DFT results

Crystal & Symmetry & Method & Result \\
\hline
Cu4CdHgBr8 & Amm2 & PET-OMat-S (machine-learned potential) & unit cell volume (28 atoms) 801.0 Å³ \\
monoclinic manganese tungsten oxide MnWO4 & P2/c, no. 13 & optB88-vdW & unit cell volume (12 atoms) 137.2 Å³ \\
AgSb & P21/m & MS-PBEl & unit cell volume 87.63 Å³; number of formula units Z 2 \\
tetragonal gallium aluminum antimonide GaAl2Sb3 & I-4m2, no. 119 & SevenNet-l3i5 (machine-learned potential) & unit cell volume (Z = 2) 360.8 Å³ \\